Computed values

1. Cu5Au6In (P2/m): DFT-r2SCAN colour CIELAB (L*) 84, colour CIELAB (a*) 7, colour CIELAB (b*) 15, colour CIELAB (C*) 16